Calculated properties

Within r2SCAN, Sc5Ga2Si (I4/mcm, No. 140) is found to have a number of electrons per f.u. not assigned to any atom of 0.24.